Simulation summary

Q: What does r2SCAN give for CdBeSe2 in I-42d (at 300 K)?
A: The cubic forces at classical thermal displacements percent of harmonic is 20, the four phonon percent of heat carrying phonons scattering is 11 and the tunnelling percent of conductivity is 2.

Q: What does HSE12+SOC give for CuTaHf in P4/mmm?
A: The density of states within about 0.2 eV of the Fermi level is 0.632 states/eV per atom.

Q: What does HSE06 + SOC give for holes in CaAl2Si2O8 in P21 (remark: The holes are so heavy that they may hop rather than move in bands, which the calculation assumes)?
A: The Seebeck coefficient at 600 K (doping 1e+18 per cm³) is 758 μV/K, the Seebeck coefficient at 600 K (doping 1e+19 per cm³) is 560 μV/K, the Seebeck coefficient at 600 K (doping 1e+20 per cm³) is 362 μV/K and the Seebeck coefficient at 600 K (doping 1e+21 per cm³) is 168 μV/K.

Task: estimate the r2SCAN result for PdNi$_6$V in P4/mmm.
Answer: reflectance (450 nm) 70 %, reflectance (550 nm) 72 %, reflectance (633 nm) 73 % and reflectance (650 nm) 73 %

Q: What does HSE06 + SOC give for Sb$_2$Se$_2$S in R3m?
A: The undoped Seebeck coefficient with scattering by density of states (300 K) is -663 μV/K, the undoped Seebeck coefficient with scattering by density of states (600 K) is -408 μV/K and the undoped Seebeck coefficient with scattering by density of states (900 K) is -293 μV/K.

Q: What does r2SCAN give for Au$_{13}$Pd$_2$ in P$\bar{1}$?
A: The electrons per atom (filled shells, Pd 4d) is 9.5, the band centre from the Fermi level (filled shells, Pd 4d) is -2.16 eV, the electrons per atom (filled shells, Au 5d) is 9.8 and the band centre from the Fermi level (filled shells, Au 5d) is -4.23 eV.

Task: estimate the r2SCAN result for A-type Sm$_2$O$_3$.
Answer: mean on site force constant (Sm) 242 N/m and mean on site force constant (O) 156 N/m

Task: estimate the r2SCAN result for Pd$_4$TiZrHfP$_4$ in Pm.
Answer: elastic constant (C11) 206 GPa, elastic constant (C12) 116 GPa, elastic constant (C13) 103 GPa, elastic constant (C22) 227 GPa, elastic constant (C23) 118 GPa and elastic constant (C33) 284 GPa

Q: What does r2SCAN give for Cd$_2$OS in I$\bar{4}$2d (T/K = 300)?
A: The frequency below which heat is carried in 100 nm grains (50%) is 51 cm-1 and the frequency below which heat is carried in 100 nm grains (90%) is 116 cm-1.

Task: estimate the r2SCAN result for LaAlP$_2$O$_8$ in P$\bar{3}$ (T/K = 600).
Answer: lattice thermal conductivity (a) 2.2 W/(m K), lattice thermal conductivity (b) 2.2 W/(m K) and lattice thermal conductivity (c) 1.5 W/(m K)

Q: What does r2SCAN give for TlCr$_5$V$_6$ in Immm?
A: The formation energy is 0.19 eV/atom.

Q: What does r2SCAN give for Ga at infinite dilution in CuTiGe in Pnma (remark: it replaces Ge)?
A: The heat of solution at saturation is 0.47 eV and the change of volume is 0.4 Å³ per solute atom.